Computed values

A Ta interstitial in Ta3NaO8 (Ibam) (at the chemical potential limit most favorable to the defect) was studied in r2SCAN with HSE06 band edges (remark: further charges may be stable), where its formation energy with Fermi level at valence band top (charge +4) equals -9.80 eV, its formation energy with Fermi level at valence band top (charge +3) equals -6.17 eV and its formation energy with Fermi level at valence band top (charge +2) equals -2.35 eV.

Within r2SCAN+rVV10 with HSE06 band edges, an O dopant on a P site in Mg2BaP2 (P-3m1) (at the chemical potential limit most favorable to the defect) is found to have a formation energy with Fermi level at valence band top (charge +1) of 0.58 eV and a formation energy with Fermi level at valence band top (charge 0) of 2.34 eV.

Within r2SCAN with HSE06 band edges, a N dopant on an O site in Al14Mg3O24 (Cm) (2a site at x = 0.92, y = 0, z = 0.3, growth conditions giving the lowest defect formation energy) is found to have a formation energy with Fermi level at valence band top (charge +1) of 3.54 eV, a formation energy with Fermi level at valence band top (charge 0) of 2.69 eV and a formation energy with Fermi level at valence band top (charge -1) of 4.42 eV.

Within r2SCAN with HSE06 band edges, an O interstitial in dimagnesium diborate (P-1) (at the chemical potential limit most favorable to the defect) is found to have a formation energy with Fermi level at valence band top (charge +1) of 2.26 eV, a formation energy with Fermi level at valence band top (charge 0) of 3.11 eV, a formation energy with Fermi level at valence band top (charge -1) of 4.86 eV and a formation energy with Fermi level at valence band top (charge -2) of 7.96 eV.

Within r2SCAN with HSE06 band edges, interstitial Ge in Mg2GeO4 (Fd-3m) (in the growth that favours it most) (remark: further charges may be stable) is found to have a formation energy with Fermi level at valence band top (charge +4) of -4.45 eV, a formation energy with Fermi level at valence band top (charge +1) of 3.10 eV and a formation energy with Fermi level at valence band top (charge 0) of 6.81 eV.

Within r2SCAN with HSE06 band edges, Li on Be's site in orthorhombic BeSiN2 (Pna21) (in the growth that favours it most) (remark: further charges may be stable) is found to have a formation energy with Fermi level at valence band top (charge 0) of 2.61 eV and a formation energy with Fermi level at valence band top (charge -1) of 3.87 eV.

A Cl dopant on a S site in copper silver sulfide (Pnma) (at the chemical potential limit most favorable to the defect) was studied in r2SCAN with HSE06 band edges, where its formation energy with Fermi level at valence band top (charge +1) equals 0.70 eV, its formation energy with Fermi level at valence band top (charge 0) equals 1.69 eV and its formation energy with Fermi level at valence band top (charge -1) equals 2.45 eV.

A K antisite on the Au site in Au3K3Sb2 (R-3m) (at the chemical potential limit most favorable to the defect) was studied in r2SCAN+rVV10 with HSE06 band edges, where its formation energy with Fermi level at valence band top (charge +1) equals 1.23 eV and its formation energy with Fermi level at valence band top (charge 0) equals 1.39 eV.

Within r2SCAN with HSE06 band edges, a Mg dopant on a Cu site in kesterite-type copper zinc tin selenide (2c site (0, 0.5, 0.25), most favorable growth conditions for this defect) is found to have a formation energy with Fermi level at valence band top (charge +1) of -0.03 eV and a formation energy with Fermi level at valence band top (charge 0) of 0.75 eV.

Within r2SCAN with HSE06 band edges, an Au vacancy in AuBaSF (Cmme) (at the chemical potential limit most favorable to the defect) is found to have a formation energy with Fermi level at valence band top (charge +1) of 1.62 eV, a formation energy with Fermi level at valence band top (charge 0) of 0.92 eV and a formation energy with Fermi level at valence band top (charge -1) of 0.97 eV.

Within r2SCAN+rVV10 with HSE06 band edges, a P dopant on a S site in orthorhombic bismuth trisulfide (4c site (0.05, 0.25, 0.63), most favorable growth conditions for this defect) is found to have a formation energy with Fermi level at valence band top (charge +3) of -1.90 eV, a formation energy with Fermi level at valence band top (charge +2) of -0.27 eV, a formation energy with Fermi level at valence band top (charge +1) of 0.28 eV, a formation energy with Fermi level at valence band top (charge 0) of 1.81 eV and a formation energy with Fermi level at valence band top (charge -1) of 2.00 eV.

A Ta antisite on the Li site in Ta2Li8O9 (P-1) (2i, frac. coords. 0.29 0.63 0.05, growth conditions minimizing the defect's E_form) was studied in r2SCAN with HSE06 band edges (remark: further charges may be stable), where its formation energy with Fermi level at valence band top (charge -2) equals 13.83 eV.

Within r2SCAN+rVV10 with HSE06 band edges, a Th vacancy in ThK2SeS2 (C2/m) (at the chemical potential limit most favorable to the defect) (remark: further charges may be stable) is found to have a formation energy with Fermi level at valence band top (charge -3) of 8.91 eV and a formation energy with Fermi level at valence band top (charge -4) of 11.19 eV.

A La dopant on a Sr site in MgSrBaSi2O7 (P2_1) (at the chemical potential limit most favorable to the defect) was studied in r2SCAN with HSE06 band edges (remark: further charges may be stable), where its formation energy with Fermi level at valence band top (charge +1) equals -4.21 eV.

Within r2SCAN with HSE06 band edges, an O interstitial in Ti2Ba3O7 (Fmm2) (at the chemical potential limit most favorable to the defect) is found to have a formation energy with Fermi level at valence band top (charge 0) of 2.04 eV, a formation energy with Fermi level at valence band top (charge -1) of 4.62 eV and a formation energy with Fermi level at valence band top (charge -2) of 6.66 eV.

Within r2SCAN+rVV10 with HSE06 band edges, interstitial H in CaAgBi (P63mc) (in the growth that favours it most) is found to have a formation energy with Fermi level at valence band top (charge +1) of 1.99 eV, a formation energy with Fermi level at valence band top (charge 0) of 1.39 eV and a formation energy with Fermi level at valence band top (charge -1) of 1.39 eV.